We ran r²SCAN with HSE06 band edges on Fe on Ge's site in CaGeSiO5 (C2/c) (remark: further charges may be stable) and found that its unpaired-electron count n_unp at a net charge of +1 is 3, its unpaired-electron count n_unp at a net charge of 0 is 4, its unpaired-electron count n_unp at a net charge of -1 is 5 and its unpaired-electron count n_unp at a net charge of -2 is 4.

When the point defect V(O) in WLu2O6 (#13) (on the 4g position, fractional coordinates 0.35, 0.03, 0.07) is calculated with r²SCAN with HSE06 band edges (remark: further charges may be stable), the unpaired-electron count n_unp at a net charge of +2 is 0.00, the unpaired-electron count n_unp at a net charge of +1 is 1 and the unpaired-electron count n_unp at a net charge of 0 is 0.00.

We ran r²SCAN+rVV10 with HSE06 band edges on the point defect V(Br) in Ti2RbBr9 (#13) (on the 4g position, fractional coordinates 0.29, 0.4, 0.45) (remark: further charges may be stable) and found that its unpaired-electron count n_unp at a net charge of +1 is 0.00 and its unpaired-electron count n_unp at a net charge of 0 is 1.

We ran r²SCAN+rVV10 with HSE06 band edges on the point defect As(S) in AlPS4 (#112) and found that its unpaired-electron count n_unp at a net charge of +1 is 0.00, its unpaired-electron count n_unp at a net charge of 0 is 1 and its unpaired-electron count n_unp at a net charge of -1 is 0.00.

We ran r²SCAN+rVV10 with HSE06 band edges on the point defect Br(S) in SrS3 (#41) (site multiplicity 8, Wyckoff letter b, coordinates 0.14, 0.17, 0.64) (remark: further charges may be stable) and found that its unpaired-electron count n_unp at a net charge of 0 is 1 and its unpaired-electron count n_unp at a net charge of -1 is 0.00.

When the point defect V(Zn) in ordered Cd0.8Zn0.2Te (#160) is calculated with r²SCAN+rVV10 with HSE06 band edges, the unpaired-electron count n_unp at a net charge of +2 is 0.00, the unpaired-electron count n_unp at a net charge of 0 is 0.00, the unpaired-electron count n_unp at a net charge of -1 is 1 and the unpaired-electron count n_unp at a net charge of -2 is 0.00.

We ran r²SCAN with HSE06 band edges on In vacancy in InAlP2 (P-4m2) and found that its unpaired-electron count n_unp at a net charge of +3 is 0.00, its unpaired-electron count n_unp at a net charge of +1 is 0.00, its unpaired-electron count n_unp at a net charge of -1 is 2, its unpaired-electron count n_unp at a net charge of -2 is 1 and its unpaired-electron count n_unp at a net charge of -3 is 0.00.

When Be on B's site in dolomite-type BaTi(BO3)2 (R-3) is calculated with r²SCAN with HSE06 band edges (remark: further charges may be stable; The perfect crystal gains by a distortion that a defect or a carrier set off in another calculation, so it is probably unstable at 0 K, and these numbers are for the undistorted form), the unpaired-electron count n_unp at a net charge of +2 is 1, the unpaired-electron count n_unp at a net charge of 0 is 1 and the unpaired-electron count n_unp at a net charge of -1 is 0.00.

We ran r²SCAN+rVV10 with HSE06 band edges on the point defect K(Bi) in BiKS2 (#166) (remark: further charges may be stable) and found that its unpaired-electron count n_unp at a net charge of -1 is 1 and its unpaired-electron count n_unp at a net charge of -2 is 0.00.

When the point defect Nb(Hf) in orthorhombic HfSrO3 (#62) is calculated with r²SCAN with HSE06 band edges (remark: further charges may be stable), the unpaired-electron count n_unp at a net charge of +1 is 0.00, the unpaired-electron count n_unp at a net charge of 0 is 1, the unpaired-electron count n_unp at a net charge of -1 is 2 and the unpaired-electron count n_unp at a net charge of -2 is 3.

We ran r²SCAN with HSE06 band edges on the point defect B(Zr) in ordered Hf0.5Zr0.5O2 (#4) and found that its unpaired-electron count n_unp at a net charge of +3 is 0.00, its unpaired-electron count n_unp at a net charge of +2 is 1, its unpaired-electron count n_unp at a net charge of +1 is 0.00, its unpaired-electron count n_unp at a net charge of 0 is 1 and its unpaired-electron count n_unp at a net charge of -1 is 0.00.

When Y vacancy in YSc3O6 (Ia-3) is calculated with r²SCAN with HSE06 band edges, the unpaired-electron count n_unp at a net charge of +2 is 1, the unpaired-electron count n_unp at a net charge of +1 is 0.00, the unpaired-electron count n_unp at a net charge of 0 is 1, the unpaired-electron count n_unp at a net charge of -1 is 0.00, the unpaired-electron count n_unp at a net charge of -2 is 1 and the unpaired-electron count n_unp at a net charge of -3 is 0.00.